Calculated properties

According to r²SCAN+U, Zn₂NiV₃O₈ (space group C2) has a magnitude of CQ(Ni) of 4.54 MHz and a highest Ni NQR frequency of 2.28 MHz.

According to r2SCAN meta-GGA, BiCo2GaS6 (space group P21/m) has a magnitude of CQ(Ga) of 23.0 MHz and a highest Ga NQR frequency of 12.3 MHz.

According to r2SCAN meta-GGA, K2Os3NbO12 (space group C2) has a magnitude of CQ(Nb) of 31.7 MHz and a highest Nb NQR frequency of 4.86 MHz.

According to r²SCAN+rVV10, Rb2Mn3S4 (space group Ibam) has a magnitude of CQ(S) of 4.35 MHz and a highest S NQR frequency of 2.20 MHz.

At the r²SCAN+rVV10 level, BeGaI3 (space group Ama2) shows a magnitude of CQ(Ga) of 5.04 MHz and a highest Ga NQR frequency of 2.60 MHz.

According to r2SCAN meta-GGA, Y2WRu5B2 (space group P4/mbm) has a magnitude of CQ(B) of 0.100 MHz and a highest B NQR frequency of 0.052 MHz.

At the r²SCAN+rVV10 level, BaMgGeSe₄ (space group P2₁/m) shows a magnitude of CQ(Mg) of 9.64 MHz, a highest Mg NQR frequency of 2.87 MHz, an electric field gradient (EFG) Vzz at germanium nuclei of 3.83 ×10²¹ V/m², a (Vxx − Vyy)/Vzz at the Ge site of 0.21, a magnitude of CQ(Ge) of 18.2 MHz and a highest Ge NQR frequency of 3.02 MHz.

At the r²SCAN+rVV10 level, ordered Na₀.₅Li₀.₅AcTe₂ (space group P2/m) shows a magnitude of CQ(Li) of 0.012 MHz and a highest Li NQR frequency of 0.006 MHz.